Within r2SCAN+rVV10, MnGaAlSe4 (I-4) is found to have a constant-volume heat capacity (Cv, 50 K) of 56.0 J/(mol K), a constant-volume heat capacity (Cv, 100 K) of 106.4 J/(mol K), a constant-volume heat capacity (Cv, 200 K) of 148.4 J/(mol K), a constant-volume heat capacity (Cv, 298 K) of 161.7 J/(mol K), a constant-volume heat capacity (Cv, 600 K) of 171.5 J/(mol K) and a constant-volume heat capacity (Cv, 1000 K) of 173.6 J/(mol K). Within r²SCAN, MgBe2As2 (P-3m1) is found to have a constant-volume heat capacity (Cv, 50 K) of 20.0 J/(mol K), a constant-volume heat capacity (Cv, 100 K) of 52.5 J/(mol K), a constant-volume heat capacity (Cv, 200 K) of 90.5 J/(mol K), a constant-volume heat capacity (Cv, 298 K) of 106.0 J/(mol K), a constant-volume heat capacity (Cv, 600 K) of 119.5 J/(mol K) and a constant-volume heat capacity (Cv, 1000 K) of 123.0 J/(mol K).